First-principles data

Task: estimate the r²SCAN result for CdI2-type zirconium ditelluride.
Answer: minimum plasma frequency over all directions 1.42 eV, plasma frequency maximized over polarization directions 2.54 eV, intraband plasma frequency for a-axis polarisation 2.54 eV, b-axis plasma frequency 2.54 eV, ωp (E ∥ c) 1.42 eV and r.m.s. velocity on the Fermi surface 4.83 10⁵ m/s